Simulation summary

manganese telluride (MnTe) (P4/nmm) by r²SCAN+rVV10 -> volume of the conventional unit cell 115.1 Å³, number of formula units Z 2, volume per atom 28.77 Å³
GaHg2CuSe4 (I-42m) by DFT (LDA) -> volume of the conventional unit cell (16 atoms) 388.4 Å³, volume per atom 24.27 Å³
Ta5MoPt2 (P-4m2) by PET-MAD-S 1.6 (machine-learned potential) -> volume of the conventional unit cell (Z = 1) 134.3 Å³
scandium phosphate (ScPO4) (Cmmm) by DFT-PBEsol -> volume of the conventional unit cell (Z = 2) 114.2 Å³
LiCu2Ge (Fm-3m) by PET-OMAD-S (machine-learned potential) -> volume of the conventional unit cell (Z = 4) 195.5 Å³, volume per atom 12.22 Å³
Sc2NO (C2/m) by DFT-HSE06 -> volume of the conventional unit cell 88.78 Å³, number of atoms in the cell 8
C4H5N3O2 (P1) by PET-OMat-S+D3(BJ) (machine-learned potential) -> volume of the conventional unit cell (14 atoms) 131.5 Å³
Y3InZn2 (P4/mmm) by vdW-DF2 -> volume of the conventional unit cell 153.7 Å³, number of formula units Z 1
Se2S (P1) by DFT (LDA) -> volume of the conventional unit cell (3 atoms) 66.01 Å³
Ba24W7SeO48 (Fm-3m) by DFT-HSE06 -> volume of the conventional unit cell 5456 Å³, number of formula units Z 4
Zr2OSe3 (R-3m) by r²SCAN+rVV10 -> volume of the conventional unit cell (hexagonal axes, Z = 6) 781.9 Å³, volume per atom 21.72 Å³
scandium oxide (Sc2O3) (R3m) by DFT-PBE -> volume of the conventional unit cell (hexagonal axes, 15 atoms) 188.3 Å³